Compound  Space group  Case  Theory  Minimum optical phonon frequency ω_min at the Γ point (imaginary modes negative) [cm-1]
tetragonal Ti-Pd compound TiPd2  I4/mmm  [001] axis strained by -3%, remaining dimensions unchanged  DFT-r2SCAN  151.4